{"compound": "monoclinic AgSbTe3", "space_group": "C2, monoclinic", "method": "r²SCAN+rVV10", "unit cell volume (40 atoms) [Å³]": 1205}
{"compound": "triclinic cesium nickel oxide (Cs4NiO5)", "space_group": "P-1, triclinic", "method": "r²SCAN+U", "volume of the conventional unit cell [Å³]": 489.4, "number of atoms in the cell": 20}